Calculated properties

1. La2Co2Zn [C2/c]: r2SCAN energy above hull 120 meV/atom, cohesive energy 3.80 eV/atom, states at Fermi level 0.58 per eV per atom, unenhanced Sommerfeld coefficient 6.85 mJ/(mol K²), density 7.54 g/cm³
2. LaPTe [Pnma]: r²SCAN+rVV10 energy above hull 55 meV/atom, cohesive energy 4.86 eV/atom, states at Fermi level 0.06 per eV per atom, unenhanced Sommerfeld coefficient 0.42 mJ/(mol K²), density 6.03 g/cm³, formation energy with spin-orbit coupling -1.431 eV/atom
3. Sc4ZrPd [P4/mmm]: r2SCAN energy above hull 78 meV/atom, cohesive energy 4.57 eV/atom, states at Fermi level 0.94 per eV per atom, unenhanced Sommerfeld coefficient 13.32 mJ/(mol K²), density 4.72 g/cm³
4. La12Co6Al [Im-3]: r2SCAN energy above hull 71 meV/atom, cohesive energy 4.20 eV/atom, states at Fermi level 0.82 per eV per atom, unenhanced Sommerfeld coefficient 36.9 mJ/(mol K²), density 6.49 g/cm³